Computed values

| Formula | Symmetry | Case | Method | Remark | Result |
|---|---|---|---|---|---|
| Hf2N | P42/mnm, tetragonal | - | r²SCAN | elastically unstable | theoretical density 13.4 g cm⁻³ |
| Al(OH)2Br·2H2O | C2/c, monoclinic | holes | r²SCAN+SOC | The holes are so heavy that they may hop rather than move in bands, which the calculation assumes | thermoelectric power (TEP) at 300 K with doping of 1e+18 per cubic centimetre 754 uV/K; thermoelectric power (TEP) at 300 K with doping of 1e+19 per cubic centimetre 555 uV/K; thermoelectric power (TEP) at 300 K with doping of 1e+20 per cubic centimetre 358 uV/K; thermoelectric power (TEP) at 300 K with doping of 1e+21 per cubic centimetre 165 uV/K |
| Ca3ScAl8 | P3m1 | - | r²SCAN | - | electric field gradient Vzz at Sc 0.27 ×10²¹ V/m²; quadrupole asymmetry parameter for scandium 0.00; abs(CQ) for Sc 1.42 MHz; highest zero-field quadrupole resonance frequency of the Sc nuclei 0.304 MHz |
| Bi4Pd6Ca | P-6m2, hexagonal | - | r²SCAN | - | imaginary dielectric function ε2 (interband only) at 3 eV 10; imaginary dielectric function ε2 (interband only) at 5 eV 6.7 |
| ScS(100) on a BaAu2P4(111) substrate | - | - | r²SCAN+rVV10 | - | minimum distance across the interface d_min 2.61 Å; potential step due to the interface dipole -1.12 eV |
| TeO3(12-32) on an Ag3AsSe3(11-20) substrate | - | - | r²SCAN+rVV10 with HSE06 band edges | - | valence band lineup (TeO3 measured from Ag3AsSe3) -2.98 eV; conduction band lineup (TeO3 measured from Ag3AsSe3) -1.18 eV |
| In3B2As4Sb | Cm | - | r²SCAN | - | volume per atom 22.8 Å^3/atom |
| Sc4CoAu | C2/c | - | r²SCAN | - | electric field gradient Vzz at Co 8.24 ×10²¹ V/m²; quadrupole asymmetry parameter for cobalt 0.67; abs(CQ) for Co 83.7 MHz; highest zero-field quadrupole resonance frequency of the Co nuclei 17.1 MHz |
| Fe4Cu3ErO12 | Im-3, cubic | at 300 K | r²SCAN+U | - | ω at 50% κph accumulation 165 cm⁻¹; ω at 90% κph accumulation 529 cm⁻¹ |
| Ge2BiSbS5 | R3m, rhombohedral | - | rVV10 | without LO-TO splitting | top zone-centre optical mode 269 cm⁻¹ |
| FeNd3O6 | Cmc21, orthorhombic | - | r²SCAN+U | - | m*_DOS (electrons) 5.3 m0; CB effective density of states at 300 K 3e+20 cm^-3; gap to the next-higher conduction band in the same spin channel 0.00 eV; separation between Ec↑ and Ec↓ 1.22 eV; mh 8.9 m0; density of states effective mass of holes 7.1 m0 |
| fergusonite NbLuO4 | C2/c, monoclinic | niobium 3d core state, reference: niobium, in space group 229 | r²SCAN | - | binding energy relative to the valence band maximum 204.56 eV; XPS binding energy shift 2.26 eV; core-level shift in the initial-state approximation 0.35 eV; final-state contribution to the core-level shift 1.91 eV |
| Cu2SrO2 | I41/amd, tetragonal | +0.75% uniaxial strain along [110] | GGA-PBEsol | - | electron effective mass 0.32 m0 |
| HfSi5N8 | F-43m, cubic | - | GFN1-xTB (tight binding) | - | lowest optical-branch frequency at the BZ center (negative for an imaginary mode) 148.0 cm⁻¹ |
| Cr2BiRbO8 | Pnna, orthorhombic | - | r²SCAN shifted to the HSE06 gap | - | a-axis refractive index at 589 nm 2.33; nb(589 nm) 2.12; refractive index along the c axis at 589 nm 2.31 |
| Ta2SrO6 | Pbcn, orthorhombic | - | Boltzmann equation in the hybrid HSE06 | - | relative coherence contribution to the lattice thermal conductivity at 300 K (BTE, HSE06) 12.01 %; κph anisotropy ratio (max/min, 300 K, HSE06-BTE) 2.18; κL along the lowest-κL direction (HSE06, 300 K) 2.36 W m-1 K-1; average phonon broadening relative to mode frequency at 300 K from the BTE with the HSE06 hybrid functional 1.93 %; HSE06-BTE ⟨κl⟩ at 300 K 3.39 W m-1 K-1 |